Simulation summary

| Crystal | Space group | System | Method | Remark | Result |
|---|---|---|---|---|---|
| monoclinic ZrH2Cl6 | C2/c, No. 15 | - | r2SCAN+rVV10 | - | electron effective mass in a direction tilted 17 degrees from the c axis 4.6 m_0; effective electron mass at 17° to the a* axis 6.7 m_0; conduction-band effective mass along b 8.3 m_0 |
| tetragonal Th5PSe4 | I4/mmm, No. 139 | - | r2SCAN+rVV10 | - | absorptive part of the interband relative permittivity at 3 eV 4.6; absorptive part of the interband relative permittivity at 5 eV 6.2 |
| rhombohedral NaHg2IO6 | R-3, No. 148 | - | HSE06 | - | calculated E_g^dir 2.10 eV; bandgap calculated with spin–orbit coupling (SOC) 2.02 eV; calculated min. direct gap (incl. SOC) 2.02 eV |
| Sr2V3O9 | Cc | (110) surface | r2SCAN | - | surface energy per unit area 0.8 J m-2 |
| cubic ScMgPdAu | F-43m, No. 216 | - | r2SCAN | - | reflectivity (450 nm) 39 %; reflectivity (550 nm) 45 %; reflectivity (633 nm) 66 %; reflectivity (650 nm) 70 % |
| cubic Ba2ScNpO6 | Fm-3m, No. 225 | - | r2SCAN+U | - | Sc quadrupolar coupling constant C_Q (absolute value) 0.811 MHz; highest-frequency Sc NQR line 0.174 MHz; O-site V_zz 0.52 ×10²¹ V/m²; electric field gradient asymmetry η at the oxygen nucleus 0.82; O quadrupolar coupling constant C_Q (absolute value) 0.323 MHz; highest-frequency O NQR line 0.088 MHz |
| orthorhombic manganese(II) tellurite (MnTeO3) | Pnma, No. 62 | - | r2SCAN + SOC | - | magnetocrystalline anisotropy energy per unit volume 0.15 MJ/m³; magnetocrystalline anisotropy energy 0.060 meV per magnetic atom |
| monoclinic Nb5V2Mo4 | C2/m, No. 12 | - | r2SCAN | - | E_form 0.0 eV atom⁻¹ |
| EuCrO4(OH) | P21/c | - | r2SCAN | - | ratio of bulk modulus to shear modulus 1.76; longitudinal acoustic velocity 4.44 km/s; shear wave velocity 2.53 km/s; mean sound speed 2.81 km/s; Debye characteristic temperature 361 K; lower limit of lattice thermal conductivity 0.98 W/mK |
| monoclinic Ag2CdSiSeS3 | Cm, No. 8 | - | full matrix elements in PBEsol, on HSE06's bands | - | full-matrix-element electron mobility 330 cm2/V·s |
| orthorhombic KBa2O | Cmme, No. 67 | (011) face | r2SCAN+rVV10 | perhaps lowered by a distortion | surface energy per unit area 0.2 J m-2 |
| monoclinic SrBO2(OH) | P21/c, No. 14 | - | r2SCAN | - | first-neighbor distance r(H–O) 1.02 angstrom; first-neighbor distance r(B–O) 1.35 angstrom; first-neighbor distance r(Sr–O) 2.48 angstrom |
| trigonal KTlRhF6 | P312, No. 149 | - | r2SCAN | - | K-site V_zz 0.55 ×10²¹ V/m²; electric field gradient asymmetry η at the potassium nucleus 0.00; K quadrupolar coupling constant C_Q (absolute value) 0.805 MHz; highest-frequency K NQR line 0.402 MHz; Tl-site V_zz 14.5 ×10²¹ V/m²; electric field gradient asymmetry η at the thallium nucleus 0.00 |
| orthorhombic La6MgIn5 | Cmmm, No. 65 | - | r2SCAN | - | spectral extent of optical hyperbolicity 0.00 eV; absorptive part ε_2 of the interband dielectric function averaged from 800 to 2500 nm 36 |
| cubic Cs2RbBiF6 | Fm-3m, No. 225 | - | r2SCAN shifted to the HSE06 gap | - | long-wavelength refractive index 1.54; electronic part of the relative permittivity (ε_el) 2.37; RI at 589 nm 1.56; Abbe number 48; direct absorption onset at α = 1 μm⁻¹ 6.29 eV; calculated absorption onset relative to the band gap 0.19 eV |
| orthorhombic lutetium scandium oxide (LuScO3) | Pnma, No. 62 | - | r2SCAN | - | formation energy relative to the convex hull 43 meV per atom; crystal binding energy relative to isolated atoms 7.19 eV atom⁻¹; calculated density 7.48 g/cm³ |